Pd2AuZn3 [P4/mmm] (at 10 GPa) was studied in AM05, where its volume equals 13 Å³/atom. Within r2SCAN+rVV10, Cs2KAlSb2 [Ibam] is found to have a quadrupole coupling size (K) of 4.04 MHz, a highest NQR line (K) of 2.25 MHz, a field gradient Vzz (Al) of 0.098 ×10²¹ V/m², a field gradient's asymmetry (Al) of 0.40, a quadrupole coupling size (Al) of 0.347 MHz and a highest NQR line (Al) of 0.101 MHz. the Tl2CeP2S7 (001) surface [P2_1/c] (outermost layer S, subsurface S and Tl, from the bulk band edges) was studied in r2SCAN+rVV10, where its surface electron affinity equals 4.2 eV. TiMnRh2 [Fm-3m] was studied in DFT-r2SCAN, where its shear modulus equals 84.7 GPa, its Young's modulus equals 222 GPa, its Poisson ratio equals 0.31, its density equals 8.94 g/cm³, its hydrostatic bulk modulus equals 198 GPa and its universal anisotropy index equals 0.23. Within r2SCAN+rVV10, Nb3ICl7 [P3m1] is found to have an exfoliation energy of 11.5 meV/Å², an exfoliation energy of 42 meV/atom, an exfoliation energy from a better stacking of 11.9 meV/Å² and a layer step in vacuum level of 0.61 eV. A random solid solution of Cr0.25W0.75Te2 [P6_3/mmc] was studied in r2SCAN+rVV10, where its mean sizes of spin moments in atomic spheres (Cr) equals 2.51 μB. Within r2SCAN+U, AgNi2F6 [P-1] is found to have a shear modulus of 21.8 GPa, a Young's modulus of 58.5 GPa, a Poisson ratio of 0.34, a density of 4.95 g/cm³, a hydrostatic bulk modulus of 50.9 GPa and a universal anisotropy index of 1.5. Within DFT-r2SCAN, aluminum on the scandium site (Al(Sc)) in wolframite-type ScTaO4 (1/4 substitution) is found to have a lattice constant a of 4.722 Å, a lattice constant b of 5.644 Å, a lattice constant c of 5.057 Å, a mean distance from the doped site to its 6 nearest neighbours of 1.967 Å and a change in volume per atom of -3.527 %. Within r2SCAN+rVV10 with HSE06 band edges, oxygen on the arsenic site (O(As)) in CuAu-ordered GaSb0.5As0.5 [P-4m2] (in the growth environment that most promotes this defect) (remark: further charges may be stable) is found to have a formation energy with Fermi level in mid gap of 2.56 eV. Within DFT-HSE06, Ba2SH2 [P-3m1] (under 3 GPa pressure) is found to have a calculated smallest direct gap of 3.261 eV. Within TASK, Al2BAs3 [P3m1] is found to have a calculated smallest direct gap of 1.023 eV. Within r2SCAN shifted to the HSE06 gap, RbK2PaF8 [I-4m2] is found to have an onset of direct absorption at 1 per μm of 6.88 eV, a calculated onset above band gap of 0.14 eV, an onset of direct absorption at 10 per μm of 6.98 eV, a direct absorption at 589 nm of 0.00 per μm and an efficiency of an ideal solar cell 0.5 μm thick by direct absorption of 0.0 %. Within r2SCAN + spin-orbit coupling, holes in the valence band of BiIrTe [P2_13] (remark: The undoped crystal's own electrons and holes change the coefficient by 10 μV/K or more up to 10¹⁸ per cm³ at 600 K and up to 10¹⁹ at 900 K, and the second set's often at heavier doping and lower temperature too. Those values hang on the gap, and on giving electrons and holes the same relaxation time. r2SCAN usually makes a gap too narrow. HSE06 gives these bands a gap of 0.86 eV) is found to have a Seebeck coefficient at 900 K (doping 1e+18 per cm³) of 49 μV/K, a Seebeck coefficient at 900 K (doping 1e+19 per cm³) of 239 μV/K, a Seebeck coefficient at 900 K (doping 1e+20 per cm³) of 280 μV/K and a Seebeck coefficient at 900 K (doping 1e+21 per cm³) of 116 μV/K. Mg4SSe2Te [C222] (-1.6% axial strain in the [001] direction) was studied in DFT-PBEsol, where its volume equals 27 Å³/atom. Within DFT-r2SCAN, La2Pd3PtAs4 [P-4m2] is found to have a mean interband ε2 from 800 to 2500 nm of 34. Nitrogen on the selenium site (N(Se)) in Hg2P2Se6 [C2/c] (8f site at (0.13, 0.2, 0.61), most favorable growth conditions for the defect) was studied in r2SCAN+rVV10 with HSE06 band edges (remark: further charges may be stable), where its formation energy with Fermi level at valence band top (charge 0) equals 2.83 eV and its formation energy with Fermi level at valence band top (charge -1) equals 3.25 eV. Within DFT-r2SCAN, BaGaSnH [P3m1] is found to have a mean longitudinal polar phonon of 35 meV. Na3Mn2ScSe6 [C2/m] was studied in DFT-r2SCAN, where its states at the Fermi level equals 0.38 per eV per atom. CsRb2Na3Sb2 [R-3m] was studied in DFT-r2SCAN, where its lowest optical phonon at the zone centre (negative if imaginary) equals -27.38 cm⁻¹. C26H20B2Cl2N4O4 [P-1] was studied in r2SCAN+rVV10, where its quadrupole coupling size (Cl) equals 66.5 MHz and its highest NQR line (Cl) equals 33.3 MHz. SrPd2Cu3 [P6/mmm] was studied in DFT-r2SCAN, where its formation energy equals -0.3 eV/atom. Si on V's site in CsVN2 [Fd-3m] was studied in derived from HSE06 and from a hydrogen-like model (on r2SCAN's band mass), where its distance of the dopant's acceptor level from the nearer band edge equals 0.00 eV. Within DFT-r2SCAN, ErS2 [P2_1/c] is found to have a mean Bader charge (Er) of 1.97 e and a mean Bader charge (S) of -0.99 e. Within rev-vdW-DF2, a neutral sulfur vacancy defect (Vac(S)) (site 1 of 2) in TiSn4S2Se8 [P3m1] (45-site supercell, all Δμ = 0 relative to the elemental phases) (remark: doubtful: it includes the strain energy of another functional's geometry) is found to have a formation energy of 1.2 eV.